First-principles data

[HSE06 hybrid DFT] Cd₃Sn₂PbAs₃Sb₃ (#8): cell volume V (Z = 2) = 770.7 Å³, volume per atom = 32.11 Å³
[DFT-LDA] ordered Ge₀.₂₅Si₀.₇₅O₂ (#10): cell volume (12 atoms) = 97.50 Å³, volume per atom = 8.125 Å³
[PBE+D3(BJ)] ZrPtS₂Se₂ (#164): cell volume (Z = 2) = 251.9 Å³
[DFT-LDA] Ba₂HfSi₂O₈ (#100): unit-cell volume (Z = 2) = 379.2 Å³
[r2SCAN meta-GGA] LaAu₂AlGe (#129): unit cell volume (Z = 2) = 208.1 Å³
[r²SCAN+D3(BJ)] InGaSe₂ (#160): conventional cell volume (hexagonal axes) = 322.2 Å³, number of formula units Z = 3, volume per atom = 26.85 Å³
[r2SCAN meta-GGA] NaLiS (#198): conventional cell volume = 245.4 Å³, number of formula units Z = 4
[DFT (PBEsol)] Li2RhSn (F-43m): volume of the conventional unit cell = 238.7 Å³, number of atoms in the cell = 16, volume per atom = 14.92 Å³